First-principles data

Sc₃In₂AlN₆ in P-3m1; DFT-PBEsol (remark: doubtful: two programs disagree under PBEsol); birefringence (extraordinary less ordinary index): -0.045